First-principles data

r²SCAN run on monoclinic Ti₃MnO₈ (Cm, No. 8) finished: unit cell volume = 277.7 Å³, number of atoms in the cell = 24
PBE+U run on orthorhombic Ba₄CoMoO₈ (Cmmm, No. 65) finished: unit cell volume (28 atoms) = 449.4 Å³
LDA run on trigonal MgHg₂STe₂ (P3m1, No. 156) finished: unit cell volume (Z = 1) = 176.6 Å³
r2SCAN+rVV10 run on wurtzite AlAs (P63mc) finished: unit cell volume = 90.92 Å³, number of formula units Z = 2, volume per atom = 22.73 Å³